Calculated properties

[hybrid DFT (HSE06)] vanadium(III) oxychloride (VOCl) (Pmmn): unit cell volume = 111.2 Å³, number of formula units Z = 2